| Compound | Space group | System | Functional | Result |
|---|---|---|---|---|
| SnGeSeTe | P21/m | +1% uniaxial strain along [010] | r2SCAN+rVV10 | strain energy 0.432 meV per atom; σ (uniaxial, tension positive) 0.514 GPa |
| CdCu2SiS2Te2 | C2, #5 | +2% uniaxial strain along [001], other dimensions held | DFT-r2SCAN | strain energy 2.530 meV per atom; σ (uniaxial, tension positive) 1.726 GPa |
| NiCo3 | I4/mmm, #139 | +2% uniaxial strain along [110], other dimensions held | MEAM (force field) | strain energy 4.468 meV per atom; σ (uniaxial, tension positive) 6.274 GPa |
| TiRuSi | Pnma | -1% uniaxial strain along [010] | r2SCAN+D3(BJ) | strain energy 0.575 meV per atom; σ (uniaxial, tension positive) -1.560 GPa |
| HfO2 | Pca21 | +2% biaxial strain in the (100) plane, other dimensions held | DFT-r2SCAN | strain energy 15.04 meV per atom; average in-plane stress (tensile positive) 10.50 GPa |
| Cu4CoNb | F-43m, #216 | +3% biaxial strain in the (001) plane, other dimensions held | DFT-HSE06 | strain energy 26.18 meV per atom; average in-plane stress (tensile positive) 10.46 GPa |
| ZrSHCl | R3m, #160 | -2.4% uniaxial strain along [1-100] | PET-OMat-S+D3(BJ) (machine-learned potential) | strain energy 5.132 meV per atom; σ (uniaxial, tension positive) -4.183 GPa |
| InCs2Cl5 | P4/mmm, #123 | -1% uniaxial strain along [100] | DFT-r2SCAN | strain energy 0.230 meV per atom; σ (uniaxial, tension positive) -0.207 GPa |